Calculated properties

BaRh3GeB (Cmcm, no. 63)
functional: DFT (r2SCAN)
interband imaginary permittivity ε″ at 0.5 eV: 42
interband imaginary permittivity ε″ at 0.75 eV: 29
interband imaginary permittivity ε″ at 1 eV: 22
interband imaginary permittivity ε″ at 1.25 eV: 23
interband imaginary permittivity ε″ at 1.5 eV: 24
interband imaginary permittivity ε″ at 2 eV: 18

LaYRh4Sn2 (P-6m2, no. 187)
functional: DFT (r2SCAN)
interband imaginary permittivity ε″ at 3 eV: 10
interband imaginary permittivity ε″ at 5 eV: 7.9

La3IrS2 (I4/mmm, no. 139)
functional: r2SCAN+rVV10
interband imaginary permittivity ε″ at 3 eV: 8.1
interband imaginary permittivity ε″ at 5 eV: 6.6

Cu5Si (Amm2)
functional: DFT (r2SCAN)
interband imaginary permittivity ε″ at 0.5 eV: 90
interband imaginary permittivity ε″ at 0.75 eV: 52
interband imaginary permittivity ε″ at 1 eV: 41
interband imaginary permittivity ε″ at 1.25 eV: 29
interband imaginary permittivity ε″ at 1.5 eV: 28
interband imaginary permittivity ε″ at 2 eV: 17